Calculated properties

[r2SCAN+U] BaBe2CoF8 (C2/m, monoclinic): energy above the hull (EAH) = 38 meV/atom, D_calc = 3.74 g/cm3
[r2SCAN+rVV10] Dy3TmS6 (R-3) (remark: 4f levels left out): energy above the hull (EAH) = 43 meV/atom, D_calc = 5.64 g/cm3
[r2SCAN+rVV10] C16H14N4O4 (P21/c): energy above the hull (EAH) = 240 meV/atom, cohesive energy (E_coh) = 5.11 eV per atom, D_calc = 1.49 g/cm3
[r2SCAN] LiMg4Fe2H13 (P63/mmc): energy above the hull (EAH) = 4 meV/atom, cohesive energy (E_coh) = 2.74 eV per atom, D_calc = 2.44 g/cm3
[r2SCAN+rVV10] Na2SrCeBr8 (P2/m, monoclinic): energy above the hull (EAH) = 54 meV/atom, cohesive energy (E_coh) = 3.58 eV per atom, D_calc = 3.76 g/cm3
[r2SCAN+U+rVV10] TlBiCoCl6 (P312, trigonal): energy above the hull (EAH) = 48 meV/atom, D_calc = 4.27 g/cm3, energy of formation including the spin-orbit interaction = -1.027 eV per atom
[r2SCAN] CaAl2SiO6 (P2_1/c, monoclinic): energy above the hull (EAH) = 56 meV/atom, cohesive energy (E_coh) = 6.35 eV per atom, D_calc = 3.42 g/cm3; vs lab value: CaAl2SiO6 (Ca-Al-pyroxene, C2/c): density = 3.438 g/cm³ (298 K)
[r2SCAN+U] KTP-type KCr(PO4)F: energy above the hull (EAH) = 0.0 meV/atom, D_calc = 3.20 g/cm3